orthorhombic ScPtCu2 (space group #59) by r2SCAN meta-GGA → Sc 3d partial density of states at the Fermi level per eV per Sc atom 0.56, Pt 5d partial density of states at the Fermi level per eV per Pt atom 0.19, Cu 3d partial density of states at the Fermi level per eV per Cu atom 0.098
Hf2S (space group P63/mmc), +2.4% uniaxial strain along [11-20], other dimensions held by optPBE-vdW → wavenumber of the lowest-lying optical phonon at the Brillouin zone centre (negative if imaginary) 72.52 1/cm
cubic FeSn3Te (space group #221) by r2SCAN+rVV10 → NN Fe–Sn separation 2.48 angstrom, NN Sn–Te separation 3.50 angstrom
rhombohedral SrFeF6 (space group #166) by r2SCAN+U → m(Fe) 3.52 μ_B
BaCuIn2Ge (space group I4mm) by r2SCAN meta-GGA → resistivity at 300 K with current parallel to a 16 μΩ-cm, resistivity parallel to c at 300 K 63 μΩ-cm
hexagonal GdTaB4 (space group #191), compare: mixture by BEEF-vdW against the same mixture → ΔE vs. competing-phase mixture (BEEF-vdW) -42 meV atom⁻¹
CaLa2CoO6 (space group R-3) by MACE-MPA-0 (machine-learned potential) → average volume per atom 13.2 Å³ per atom
triclinic C20H20CoN2O8 (space group #2) by r2SCAN+rVV10 → bulk modulus 24 GPa
Ti3Zn2Ga (space group Cmmm) by PBEsol+DMFT at 600 K with a fixed double counting, paramagnetic → band gap of the paramagnetic state from DMFT 0.0 eV, DMFT quasiparticle mass enhancement m*/mb 1.47, γ per formula unit (DMFT) 20.8 mJ/(mol K²), instantaneous on-site magnetic moment m_inst (DMFT) 1.732 μ_B, local magnetic moment at long times in dynamical mean-field theory 0.42 μ_B
amorphous Hf0.7Ga0.3O1.85 on Si3Ge by dielectric-dependent PBE0 (remark: a learned potential made the glass; this method failed its lab check) → theoretical forbidden gap width of the dielectric 5.968 eV
triclinic Fe3(SO4)2(OH)5·2H2O (space group #1) by r2SCAN+U+rVV10 → magnetic moment 0.00 μ_B/atom
trigonal FeAlSb (space group #156) by r2SCAN+rVV10 (remark: the magnetic order is undecided) → max. atomic moment 2.72 μ_B, magnetisation μ0M 0.46 T, spin polarization ratio at the Fermi energy (absolute value) 17 %, lowest energy among non-FM spin configurations, referenced to FM 0.0 meV per magnetic atom
orthorhombic MgCd2S3 (space group #44), electron carriers by HSE06 with spin–orbit coupling → Seebeck coefficient at 300 K and a carrier concentration of 1e+18 cm⁻³ -298 μV K⁻¹, Seebeck coefficient at 300 K and a carrier concentration of 1e+19 cm⁻³ -124 μV K⁻¹, Seebeck coefficient at 300 K and a carrier concentration of 1e+20 cm⁻³ -33 μV K⁻¹
cubic HoCu3Fe4O12 (space group #204) by r2SCAN+U → bulk modulus divided by modulus of rigidity 2.08, longitudinal sound velocity 7.36 km s⁻¹, shear-wave speed cs 3.99 km s⁻¹, average sound velocity 4.45 km s⁻¹, ΘD 616 K, minimum lattice thermal conductivity 1.8 W m-1 K-1
monoclinic Pt2Cu2AsPS4 (space group #8), at 4 GPa by r2SCAN meta-GGA (remark: without LO-TO splitting) → highest phonon wavenumber at q = 0 (without LO–TO splitting) 457 1/cm
MgZn4S5 (space group P3m1) by r2SCAN meta-GGA → powder SHG coefficient 3.74 pm/V, maximum second-order NLO coefficient d for co-polarized fundamental and SH waves 6.66 pm/V, Miller coefficient 0.057 pm/V